When SrCa2(TeO3)3 [P21] is calculated with r2SCAN, the largest linear electro-optic coefficient is 3.24 pm/V, the largest EO figure of merit n³r is 19.2 pm/V and the maximum electro-optic figure of merit n³r/ε (ε along the field) is 1.88 pm/V.

When orthorhombic YRh$_{5}$Sb$_{2}$ [No. 71] is calculated with r2SCAN, the unscreened Drude plasma energy is 3.46 eV, the minimum Drude plasma frequency over polarization directions is 2.84 eV, the lowest plasmon energy ħω_pl is 14.75 eV, the quasi-static Q$_{LSPR}$ (−ε$_{1}$/ε$_{2}$) at 633 nm is 0.16, the percentage of solar radiation absorbed by an opaque slab is 39 % and the daylight transmittance of a 10 nm film is 20 %.